DFT results

compound & symmetry & system & functional & remark & surface energy [J/m²] \\
\hline
monoclinic CaYAgS3(100) & P21/m & d_slab = 7.3 Å & HISS & doubtful: it includes the strain energy of another functional's geometry & 0.93 \\